Compound	Space group	Method	Remark	Energy relative to the composition-weighted average of Sb2SSe2 and As2SSe2 in their R-3m forms [meV/atom]
monoclinic AsSSbSe2	C2/m	SCAN+rVV10	doubtful: the cell and its end members may not have kept one structure	22.96